{"compound": "tetragonal BaMgRh", "space_group": "P4/nmm", "method": "r2SCAN meta-GGA", "mean Bader effective charge QB of Ba [e]": 0.99, "mean Bader effective charge QB of Mg [e]": 1.45, "mean Bader effective charge QB of Rh [e]": -2.44}
{"compound": "CaLu2O4", "space_group": "Pnma", "system": "(001) surface", "method": "r2SCAN meta-GGA", "surface energy σ [J/m2]": 1.1}
{"compound": "monoclinic HfO2", "system": "pair made of a missing oxygen atom and a substitutional nitrogen impurity at the oxygen site", "method": "r2SCAN meta-GGA", "remark": "the host may rearrange around N_O–v_O(+7); N_O–v_O(+7) may not be converged; N_O(+5) may not be converged", "binding energy (positive = bound) for (N_O–V_O)^{7+} from N_O^{5+} + V_O^{2+} [eV]": -1.18}
{"compound": "YTaGe", "space_group": "I4/mmm", "system": "neutral Ta vacancy, 30-atom cell, from the pure elements", "method": "r2SCAN meta-GGA", "formation energy [eV]": 2.1}
{"compound": "trigonal SSe2Sr3", "space_group": "P-3m1", "system": "at 0.5 GPa", "method": "HSE06 hybrid DFT", "calculated Eg [eV]": 3.1}
{"compound": "amorphous Ti39Al30W25Ta6", "method": "r2SCAN meta-GGA", "remark": "a learned potential made the glass; some cells are partly ordered", "harmonic cV at 100 K [J/(g K)]": 0.161, "harmonic cV at 150 K [J/(g K)]": 0.215, "harmonic cV at 200 K [J/(g K)]": 0.245, "harmonic cV at 250 K [J/(g K)]": 0.262, "harmonic cV at 300 K [J/(g K)]": 0.272, "harmonic cV at 400 K [J/(g K)]": 0.283}
{"compound": "tetragonal Si3Ta5", "system": "neutral missing silicon atom, site 8h at 0.37 0.87 0, Si-rich", "method": "r2SCAN meta-GGA", "formation energy [eV]": 2.3}
{"compound": "Sc3MnAl3Si2", "space_group": "P-62m", "method": "r2SCAN meta-GGA", "average volume per atom [Å3/atom]": 17}
{"compound": "trigonal CMoN5Nb5", "space_group": "P3m1", "method": "DFT (PBEsol)", "wavenumber of the lowest-lying optical phonon at the Brillouin zone centre (negative if imaginary) [cm^-1]": 90.90}
{"compound": "Pt9ZnIn2", "space_group": "P4/mmm", "method": "r2SCAN meta-GGA", "modulus of rigidity [GPa]": 69.8, "Young's modulus E [GPa]": 190, "negative ratio of transverse to axial strain": 0.36, "density [g/cm³]": 18.1, "bulk modulus B [GPa]": 225, "AU": 0.49}
{"compound": "cubic O7SiV2", "space_group": "Pa-3", "method": "r2SCAN meta-GGA", "E_above_hull [meV atom⁻¹]": 57, "cohesive energy of the solid [eV per atom]": 5.97, "density [g/cm³]": 2.97}
{"compound": "Mg2Pd5Pt5", "space_group": "C2/m", "method": "r2SCAN meta-GGA", "ε1 at 633 nm": -13, "ε2 at 633 nm": 21}
{"compound": "Cu2HgSnTeS3", "space_group": "Cm", "method": "r2SCAN meta-GGA", "ε1 at 633 nm": 7.5, "ε2 at 633 nm": 6.1}
{"compound": "MgNiGe2O6", "space_group": "C2/c", "method": "r²SCAN+U", "modulus of rigidity [GPa]": 71.2, "Young's modulus E [GPa]": 182, "negative ratio of transverse to axial strain": 0.28, "density [g/cm³]": 4.98, "bulk modulus B [GPa]": 135, "AU": 0.37}
{"compound": "monoclinic Hg2O4Te", "space_group": "C2/c", "method": "r²SCAN+rVV10", "Hg 5d orbital occupancy per atom": 9.9, "Hg 5d-band center vs. VBM (occupied states) [eV]": -5.26, "Te 5s orbital occupancy per atom": 0.7, "Te 5s-band center vs. VBM (occupied states) [eV]": -10.25, "Te 5p orbital occupancy per atom": 1.3, "Te 5p-band center vs. VBM (occupied states) [eV]": -5.97}
{"compound": "Ga4Bi3As", "space_group": "P-43m", "method": "r²SCAN+rVV10", "calculated Eg [eV]": 0.0}